Computed values

Calculations on InAl₃AsSb₃ (Pmm2, #25) with MACE-MPA-0 (machine-learned potential) yield a volume of the conventional unit cell (8 atoms) of 235.5 Å³.
Calculations on spinel ZnSc₂S₄ with RPBE yield a conventional cell volume of 1211 Å³ and a number of formula units Z of 8.
With DFT-r2SCAN, we obtain for Nb₃V₂CN₄ (Amm2, #38) a unit cell volume (20 atoms) of 201.9 Å³.
Calculations on Ti₂Au₂AlGa (P4̄m2, #115) with r2SCAN+rVV10 yield a unit cell volume (6 atoms) of 110.4 Å³ and a volume per atom of 18.40 Å³.
Calculations on NiPd₆Ga₂ (Fmmm, #69) with DFT-r2SCAN yield a conventional cell volume of 511.6 Å³ and a number of atoms in the cell of 36.
Calculations on Cd₅OS₄ (I4̄m2, #119) with DFT-HSE06 yield a unit cell volume (20 atoms) of 465.2 Å³.
Calculations on Cs₂Si₂S₅ (P4̄3m, #215) with DFT-PBE yield a volume of the unit cell (18 atoms) of 646.6 Å³ and a volume per atom of 35.92 Å³.
Calculations on BaZnOS (Cmcm, #63) with DFT-PBEsol yield a unit-cell volume (16 atoms) of 302.2 Å³.
With rMS-RPBEl, we obtain for TaRhCu₄ (F4̄3m, #216) a cell volume of 301.4 Å³ and a number of atoms in the cell of 24.
Calculations on Ti₂CuAl (Cmmm, #65) with DFT-PBE yield a volume of the conventional unit cell of 122.9 Å³ and a number of formula units Z of 2.
Calculations on HfZrCu₂ (Cm, #8) with DFT-r2SCAN yield a conventional cell volume of 273.1 Å³, a number of atoms in the cell of 16 and a volume per atom of 17.07 Å³.
With DFT-r2SCAN, we obtain for FeRhO4 (Cmmm) a unit cell volume of 118.9 Å³ and a number of atoms in the cell of 12.
Calculations on Ag₂CuInS₄ (I4̄, #82) with DFT-r2SCAN yield a conventional cell volume of 352.0 Å³, a number of atoms in the cell of 16 and a volume per atom of 22.00 Å³.
Calculations on Ti₆CoCuRh₄ (I4/mmm, #139) with BEEF-vdW yield a unit-cell volume (Z = 2) of 354.4 Å³.
Calculations on Ca₄PdPt₃In₂ (P1, #1) with DFT-r2SCAN yield a unit cell volume (Z = 1) of 226.9 Å³.
Calculations on VTcBr₂Cl₄ (Cm, #8) with r2SCAN+U+rVV10 yield a volume of the conventional unit cell of 405.6 Å³, a number of atoms in the cell of 16 and a volume per atom of 25.35 Å³.